Calculated properties

r²SCAN+rVV10 predicts that Ge$_{2}$Sb$_{2}$Se$_{5}$ [P$\bar{3}$m1, trigonal] has a vib. free energy (50 K) of 20 meV per atom, a vib. free energy (100 K) of 13 meV per atom, a vib. free energy (200 K) of -14 meV per atom, a vib. free energy (298 K) of -54 meV per atom, a vib. free energy (600 K) of -218 meV per atom and a vib. free energy (1000 K) of -496 meV per atom.
r2SCAN meta-GGA gives Ru (ruthenium) (-1.5% [11$\bar{2}$0] uniaxial strain) (remark: without LO-TO splitting) a top zone-centre optical mode of 256 cm^-1.
r²SCAN+rVV10 shifted to the HSE06 gap predicts that MoH$_{5}$C$_{9}$O$_{3}$F$_{3}$ [P1, triclinic] has a direct absorption edge (α = 1 μm⁻¹) of 4.13 eV, a computed onset energy in excess of the band gap E$_{g}$ of 0.00 eV, a direct absorption edge (α = 10 μm⁻¹) of 4.18 eV, an α at 589 nm (direct transitions only) of 0.00 per μm and an ideal solar cell efficiency for a 0.5 μm thick absorber with direct absorption only of 0.0 %.
r2SCAN meta-GGA gives La$_{3}$Cu$_{4}$Ge$_{4}$ [Immm, orthorhombic] an interband part of Im ε(ω) at a photon energy of 0.5 eV of 21, an interband part of Im ε(ω) at a photon energy of 0.75 eV of 12, an interband part of Im ε(ω) at a photon energy of 1 eV of 12, an interband part of Im ε(ω) at a photon energy of 1.25 eV of 20, an interband part of Im ε(ω) at a photon energy of 1.5 eV of 22 and an interband part of Im ε(ω) at a photon energy of 2 eV of 18.
PBE0 predicts that C on O's site next to Nb on Hf's site in monoclinic HfO2 [P21/c] has a (4+/3+) defect level above the top of the valence band of 2.56 eV, a (3+/2+) defect level above the top of the valence band of 2.93 eV, a (2+/−) defect level above the top of the valence band of 3.04 eV, a (−/2−) defect level above the top of the valence band of 5.36 eV and a (2−/3−) defect level above the top of the valence band of 5.88 eV.
r²SCAN + SOC gives Na2TlRhCl6 [R3] a VB spin splitting of 12 meV, a spin-splitting coefficient α$_{VB}$ of 0.13 eV Å, a spin splitting Δ$_{CB}$ of 0.00 meV and a CB spin-splitting coefficient α of 0.09 eV Å.
r²SCAN+rVV10 gives Zn$_{3}$Te$_{2}$Se [Cc, monoclinic] a κ$_{L}$ along a at 300 K (BTE, r2SCAN) of 11.12 W/(m·K), a BTE-calculated b-direction phonon thermal conductivity κ$_{ph}$ at 300 K in r2SCAN of 10.03 W/(m·K), a c-axis lattice thermal conductivity at 300 K from the Boltzmann transport equation with r2SCAN of 11.31 W/(m·K), a cutoff MFP giving half of the total lattice thermal conductivity at 300 K by the BTE with the r2SCAN meta-GGA of 147.2 nm, an isotopically pure average lattice thermal conductivity at 300 K (r2SCAN, BTE) of 11.08 W/(m·K) and a Γ$_{4ph}$/Γ$_{total}$ of heat-carrying phonons at 300 K (r2SCAN, BTE) of 15.0 %.
r2SCAN meta-GGA gives the (1 0 2) surface plane of MgCdZn$_{2}$S$_{4}$ [I$\bar{4}$2m, tetragonal] a specific surface energy of 0.54 J m⁻².